At the r2SCAN level, Rh2S3 in Pbcn shows a highest phonon frequency of 434 cm-1, a mean phonon frequency of 275 cm-1, a Debye temperature of the mean phonon frequency of 527 K, a widest phonon gap of 56 cm-1, a zero point energy of 51.1 meV/atom and an isochoric specific heat at 298 K of 0.353 J/(g K).
According to r2SCAN, Sr2Fe3O3S2 in Pbam has a highest phonon frequency of 614 cm-1, a highest longitudinal phonon frequency at gamma of 614 cm-1, a mean phonon frequency of 230 cm-1, a Debye temperature of the mean phonon frequency of 441 K, a widest phonon gap of 41 cm-1 and a zero point energy of 42.7 meV/atom.
According to r2SCAN, T2-MgAl2C2 in P-3m1 has a highest phonon frequency of 839 cm-1, a highest longitudinal phonon frequency at gamma of 839 cm-1, a mean phonon frequency of 434 cm-1, a Debye temperature of the mean phonon frequency of 832 K, a widest phonon gap of 0 cm-1 and a zero point energy of 80.6 meV/atom.
At the r2SCAN level, ScF3 in P6/mmm shows a highest phonon frequency of 664 cm-1, a highest longitudinal phonon frequency at gamma of 664 cm-1, a mean phonon frequency of 281 cm-1, a Debye temperature of the mean phonon frequency of 538 K, a widest phonon gap of 114 cm-1 and a zero point energy of 52.2 meV/atom.
According to r2SCAN+rVV10, MgZnSe2 in R3m has a highest phonon frequency of 340 cm-1, a highest longitudinal phonon frequency at gamma of 340 cm-1, a mean phonon frequency of 175 cm-1, a Debye temperature of the mean phonon frequency of 335 K, a widest phonon gap of 54 cm-1 and a zero point energy of 32.5 meV/atom.
According to r2SCAN, SrAgAs in P-62m (remark: may be too low, without LO-TO splitting) has a highest phonon frequency of 179 cm-1.
According to r2SCAN+U, Co2O(PO4) in I4_1/amd (remark: may be too low, without LO-TO splitting) has a highest phonon frequency of 1051 cm-1.
According to r2SCAN, TlSCN in Pbcm has a highest phonon frequency of 2082 cm-1, a highest longitudinal phonon frequency at gamma of 2082 cm-1, a mean phonon frequency of 368 cm-1, a Debye temperature of the mean phonon frequency of 706 K, a widest phonon gap of 1260 cm-1 and a zero point energy of 68.4 meV/atom.